DFT results

Compound  Space group  Method  Largest sphere-integrated spin magnetic moment (4f moments omitted) [μ_B]  avg. spin splitting (VBM − 1 eV to VBM) [eV]  Mean spin-splitting energy over the first 1 eV of the unoccupied bands [eV]  Relative energy of the lowest-lying non-altermagnetic spin structure (lowest altermagnet taken as zero) [meV per magnetic atom]
orthorhombic TbFe₅P₃  Pnma, No. 62  r2SCAN meta-GGA  2.91  0.023  0.015  26